r²SCAN shifted to the HSE06 gap gives CuMg30AlO32 (No. 123) an optical absorption edge at 1 μm⁻¹ (direct transitions only) of 6.32 eV, a theoretical E_onset − Eg of 2.78 eV, an optical absorption edge at 10 μm⁻¹ (direct transitions only) of 7.29 eV, a linear absorption coefficient (direct transitions, 589 nm) of 0.00 per μm and a η_max of an ideal 0.5 μm thick solar cell (direct transitions only) of 0.0 %. r²SCAN shifted to the HSE06 gap gives Na3Mg2F7 (No. 139) an optical absorption edge at 1 μm⁻¹ (direct transitions only) of 8.40 eV, a theoretical E_onset − Eg of 0.19 eV, an optical absorption edge at 10 μm⁻¹ (direct transitions only) of 9.14 eV, a linear absorption coefficient (direct transitions, 589 nm) of 0.00 per μm and a η_max of an ideal 0.5 μm thick solar cell (direct transitions only) of 0.0 %. r²SCAN+rVV10 shifted to the HSE06 gap predicts that Th(SO4)(TeO3) (P21/c) has an optical absorption edge at 1 μm⁻¹ (direct transitions only) of 5.91 eV, a theoretical E_onset − Eg of 0.01 eV, an optical absorption edge at 10 μm⁻¹ (direct transitions only) of 5.96 eV, a linear absorption coefficient (direct transitions, 589 nm) of 0.00 per μm and a η_max of an ideal 0.5 μm thick solar cell (direct transitions only) of 0.0 %. r²SCAN shifted to the HSE06 gap predicts that KAlSn2F8 (P-1) has an optical absorption edge at 1 μm⁻¹ (direct transitions only) of 5.23 eV, a theoretical E_onset − Eg of 0.22 eV, an optical absorption edge at 10 μm⁻¹ (direct transitions only) of 5.53 eV, a linear absorption coefficient (direct transitions, 589 nm) of 0.00 per μm and a η_max of an ideal 0.5 μm thick solar cell (direct transitions only) of 0.0 %.